First-principles data

formula & symmetry & theory & volume per atom [Å^3/atom] \\
\hline
Hg$_2$MoTe$_2$O$_8$ & C2/c & DFT-HSE06 & 24.9 \\
LiBe$_2$BS$_4$ & Pmn2$_1$ & DFT-PBE & 14.8 \\